DFT results

compound  space group  system  method  remark  result
CsAgFe2Br8  P-3  -  r2SCAN+U+rVV10  -  principal EFG component Vzz at the Fe site 0.51 ×10²¹ V/m²; ηQ(Fe) 0.11
monoclinic CdAu2SnS4  C2/c  temperature: 300  HSE06  -  lattice thermal conductivity along the c axis at room temperature (BTE, HSE06) 2.54 W m-1 K-1
orthorhombic BaCd3O4  Cmmm  -  r2SCAN  -  enthalpy of formation -1.44 eV/atom
rhombohedral Y6RhO12  R-3  -  r2SCAN  -  one-dimensional rms displacement of Y atoms at 298 K 0.068 angstrom; one-dimensional rms displacement of Rh atoms at 298 K 0.056 angstrom; one-dimensional rms displacement of O atoms at 298 K 0.081 angstrom
Cu2ScInO4  P-3m1  F on O's site, site 2d at 1/3 2/3 0.09  HSE06  further charges may be stable  (0/+1) level relative to the valence band maximum 2.04 eV; (0/+1) level's depth below the conduction band minimum 0.07 eV
(102)-oriented tetragonal SrCuSeF surface  P4/nmm  CuF termination above SrSe, from the bulk band edges  r2SCAN  -  VBM depth below vacuum 3.70 eV
monoclinic Cd3Sc3As3SeS2  Cm  -  PBEsol  doubtful: it relaxed to a cell whose proportions differ from the given one's by over 8%  enthalpy of formation -0.76 eV/atom
FeNbO3F  P21/m  -  r2SCAN+U  -  elastic constant C11 179 GPa; elastic constant C12 60.3 GPa; elastic constant C13 74.5 GPa; elastic constant C22 238 GPa; elastic constant C23 101 GPa; elastic constant C33 283 GPa
tetragonal Al2GeSe  I-42d  +2% biaxial strain in the (001) plane  PBEsol  doubtful  static dielectric constant ε0 14.4
orthorhombic BaIn2Se2S2  Cccm  -  r2SCAN+rVV10  -  In quadrupolar coupling magnitude 148 MHz; highest-frequency In NQR line 24.4 MHz; principal EFG component Vzz at the Se site -22.3 ×10²¹ V/m²; ηQ(Se) 0.34; principal EFG component Vzz at the S site -9.56 ×10²¹ V/m²; ηQ(S) 0.52
monoclinic ordered Ba2PCl0.5Br0.5  P2/m  -  PET-OMAD-S+D3(BJ) (machine-learned potential)  -  minimum optical phonon frequency ω_min at the Γ point (imaginary modes negative) 48.05 cm⁻¹
CaMg2Cu  Cmcm  -  r2SCAN  -  K0 41 GPa
tetragonal Tl2SbOF5  I4mm  -  r2SCAN + SOC  -  energy separation of the spin-split valence bands 0.00 meV; spin-orbit-induced spin splitting in the conduction band 0.00 meV; CB spin-splitting coefficient α 0.10 eV Å
orthorhombic KSO3Cl  Pnma  -  r2SCAN + SOC  -  energy separation of the spin-split valence bands 0.00 meV; k-linear spin-splitting coefficient of the valence band 0.00 eV Å; spin-orbit-induced spin splitting in the conduction band 0.00 meV; CB spin-splitting coefficient α 0.00 eV Å
monoclinic AgCu2VO4  C2/c  -  r2SCAN  -  total magnetic moment per atom 0.00 μB/atom
monoclinic Ti3Ni7As4  C2/m  -  r2SCAN  -  average Bader volume of Ti 10.2 Å^3; average Bader volume of Ni 11.8 Å^3; average Bader volume of As 17.0 Å^3